Computed values

BaPtF6 (R-3)
functional: r2SCAN
total magnetic moment per formula unit: 0.00 μB

Ti2W7Sn (P4/mmm)
functional: r2SCAN
total magnetic moment per formula unit: 0.00 μB

Co2Ga3Mn (P4/mmm)
functional: HSEsol
remark: doubtful: the cell isn't fully relaxed; other calculations of this phase find no net moment
magnetic moment per formula unit: 5.31 μB

AsGaTe2Zr2 (P-4m2)
functional: r2SCAN
magnetic moment per formula unit: 0.00 μB

Co2ScZn3 (Cmmm)
functional: r2SCAN
net moment: 0.00 μB/formula unit

MnO4Pb (P21/c)
functional: r2SCAN
remark: another spin order may be lower
net moment: 1.00 μB/formula unit

LaYAl2O6 (P21/c)
functional: r2SCAN
magnetic moment: 0.00 μB/formula unit

Ho8Cr7WO32 (I222)
functional: r2SCAN+U
remark: 4f moments left out
net moment per formula unit: 8.00 μB

Ti2ZrRuO8 (Immm)
functional: rVV10
remark: another spin order may be lower
total magnetic moment per formula unit: 2.01 μB

Cd4CuO5 (I4/m)
functional: r2SCANh
remark: the magnetic order is undecided
magnetic moment: 0.00 μB per formula unit

Br2Cu (C2/m)
functional: rev-vdW-DF2
total magnetization per formula unit: 0.00 μB

Ca4Ir2Co2AlGa (C2)
functional: optPBE-vdW
remark: another spin order may be lower
total spin moment per formula unit: 1.52 μB